DFT (r2SCAN) run on La3MoN5 [I4/mcm] finished: electron mass (in the ab plane) = 0.95 m_e, electron mass (along c) = 2.2 m_e